When Mg on the Al site next to a N vacancy (MgAl–VN) in AlN is calculated with DFT-HSE06, the transition level ε(2-/-) measured from the VBM is 5.41 eV and the transition level ε(2-/-) measured down from the CBM is 0.19 eV. When TaGa3 (I4/mmm) is calculated with DFT-r2SCAN, the CIE 1976 lightness is 77, the CIELAB a* is 2, the CIELAB b* is -5 and the CIELAB chroma is 6.